Task: estimate the HSE06 result for Fr₂TiH₆ [No. 164].
Answer: single-crystal elastic constant C33 12.08 GPa, single-crystal elastic constant C44 5.77 GPa, Voigt-Reuss-Hill Poisson ratio ν_VRH 0.267, speed of sound (longitudinal, polycrystalline) 2.030 km/s, aggregate shear-wave velocity V_S 1.145 km/s and Θ_D (elastic) 138.9 K

Q: What does r²SCAN give for Mo₆SnGa [No. 123]?
A: The single-crystal elastic constant C33 is 264.2 GPa, the single-crystal elastic constant C44 is 122.7 GPa, the Voigt-Reuss-Hill Poisson ratio ν_VRH is 0.390, the speed of sound (longitudinal, polycrystalline) is 5.495 km/s, the aggregate shear-wave velocity V_S is 2.337 km/s and the Θ_D (elastic) is 312.4 K.

Task: estimate the r²SCAN result for BaCa₃Zn₂ [No. 99].
Answer: single-crystal elastic constant C33 35.47 GPa, single-crystal elastic constant C44 12.53 GPa, Voigt-Reuss-Hill Poisson ratio ν_VRH 0.237, speed of sound (longitudinal, polycrystalline) 3.569 km/s, aggregate shear-wave velocity V_S 2.095 km/s and Θ_D (elastic) 215.1 K

Q: What does BEEF-vdW give for hexagonal chromium monohydride [No. 194]?
A: The single-crystal elastic constant C33 is 459 GPa, the single-crystal elastic constant C44 is 186 GPa and the single-crystal elastic constant C66 is 132 GPa.

Q: What does PBEsol give for Hf₂In [No. 194]?
A: The single-crystal elastic constant C33 is 226.7 GPa, the single-crystal elastic constant C44 is 49.27 GPa, the maximum phonon frequency at Γ (simulation cell) is 176.8 cm⁻¹, the Voigt-Reuss-Hill Poisson ratio ν_VRH is 0.304, the speed of sound (longitudinal, polycrystalline) is 3.863 km/s and the aggregate shear-wave velocity V_S is 2.048 km/s.

Task: estimate the r2SCAN+D4 result for sodium chlorate [No. 198].
Answer: single-crystal elastic constant C33 62.3 GPa, single-crystal elastic constant C44 13.3 GPa and single-crystal elastic constant C66 13.3 GPa
In the lab, NaClO3 (P213) shows a C44 of 11.8 GPa (cubic, single crystal).

Task: estimate the r²SCAN result for CaTa₇O₉ [No. 123] (lattice parameters set to BaTa₇O₉ values).
Answer: single-crystal elastic constant C33 348.0 GPa, single-crystal elastic constant C44 72.26 GPa, Voigt-Reuss-Hill Poisson ratio ν_VRH 0.266, speed of sound (longitudinal, polycrystalline) 5.756 km/s, aggregate shear-wave velocity V_S 3.249 km/s and Θ_D (elastic) 459.8 K

Task: estimate the vdW-DF2 result for ceria (CeO₂).
Answer: single-crystal elastic constant C33 295 GPa, single-crystal elastic constant C44 44.3 GPa and single-crystal elastic constant C66 44.3 GPa
Experimentally, CeO2 (Fm-3m) has a C44 of 60 GPa (fluorite, single crystal, 298 K).

Q: What does MS2 give for orthorhombic osmium diboride?
A: The single-crystal elastic constant C33 is 816 GPa, the single-crystal elastic constant C44 is 212 GPa and the single-crystal elastic constant C66 is 207 GPa.

Q: What does WC give for LiGaS2 [I-42d]?
A: The single-crystal elastic constant C33 is 62.01 GPa, the single-crystal elastic constant C44 is 32.16 GPa, the maximum phonon frequency at Γ (simulation cell) is 388.0 cm⁻¹, the Voigt-Reuss-Hill Poisson ratio ν_VRH is 0.302, the speed of sound (longitudinal, polycrystalline) is 4.992 km/s and the aggregate shear-wave velocity V_S is 2.659 km/s.

Q: What does LDA give for SnS3 [P4/nmm]?
A: The single-crystal elastic constant C33 is 63.35 GPa, the single-crystal elastic constant C44 is 2.75 GPa and the Voigt-Reuss-Hill Poisson ratio ν_VRH is 0.382.

Task: estimate the LDA result for ilmenite-type magnesium metasilicate.
Answer: single-crystal elastic constant C33 372 GPa, single-crystal elastic constant C44 111 GPa and single-crystal elastic constant C66 153 GPa
Measurements on MgSiO3 (R-3) find a C33 of 382 GPa (ilmenite structure, 298 K), a C44 of 106 GPa (ilmenite structure, 298 K) and a C66 of 152 GPa (ilmenite, single crystal).